{"formula": "Cd2Sn2AsP3", "sg": "Fmm2", "xc": "SevenNet-0 (machine-learned potential)", "unit-cell volume [Å³]": 860.0, "number of atoms in the cell": 32}
{"formula": "AlCuRhTi", "sg": "#216", "xc": "DFT-PBEsol", "unit cell volume [Å³]": 218.3, "number of formula units Z": 4, "volume per atom [Å³]": 13.65}
{"formula": "B2C", "sg": "#123", "xc": "DFT-HSE06", "conventional cell volume [Å³]": 60.66, "number of atoms in the cell": 6}
{"formula": "AsKP2Zn4", "sg": "#166", "xc": "DFT-PBEsol", "volume of the conventional unit cell (hexagonal axes, 24 atoms) [Å³]": 482.6}
{"formula": "As6Hf2Sr3Zr", "sg": "#12", "xc": "DFT-r2SCAN", "unit cell volume [Å³]": 594.2, "number of atoms in the cell": 24, "volume per atom [Å³]": 24.76}
{"formula": "CdZnO2", "sg": "Pmc21", "xc": "DFT (LDA)", "volume of the unit cell [Å³]": 107.5, "number of formula units Z": 2}
{"formula": "Au3Nb4", "sg": "#191", "xc": "HISS", "volume of the unit cell (7 atoms) [Å³]": 123.6}
{"formula": "potassium oxopentachloromolybdate(V)", "sg": "#107", "xc": "DFT-PBEsol", "volume of the unit cell [Å³]": 451.1, "number of atoms in the cell": 18}
{"formula": "indium", "sg": "#12", "xc": "PET-MAD-S 1.6 (machine-learned potential)", "remark": "doubtful: it relaxed to a cell whose proportions differ from the given one's by over 8%", "unit cell volume [Å³]": 52.99, "number of atoms in the cell": 2, "volume per atom [Å³]": 26.49}
{"formula": "Cl6CsPuSn", "sg": "#149", "xc": "r2SCAN+U", "unit-cell volume (9 atoms) [Å³]": 350.8}
{"formula": "Ga2SeTe", "sg": "#160", "xc": "PBEsol+D3", "unit-cell volume (hexagonal axes, 12 atoms) [Å³]": 317.4, "volume per atom [Å³]": 26.45}
{"formula": "AsGd2N", "sg": "#123", "xc": "DFT-HSE06", "conventional cell volume (Z = 1) [Å³]": 83.18}
{"formula": "CuO5Y3", "sg": "#11", "xc": "DFT-r2SCAN", "cell volume V [Å³]": 254.7, "number of atoms in the cell": 18, "volume per atom [Å³]": 14.15}
{"formula": "Pd5Te8", "sg": "#164", "xc": "r2SCAN+rVV10", "unit cell volume (13 atoms) [Å³]": 315.5}
{"formula": "claudetite (arsenic trioxide)", "xc": "DFT-PBE", "unit cell volume [Å³]": 379.2, "number of atoms in the cell": 20}
{"formula": "Ag2AuCu", "sg": "#99", "xc": "DFT-r2SCAN", "cell volume V (Z = 1) [Å³]": 63.60}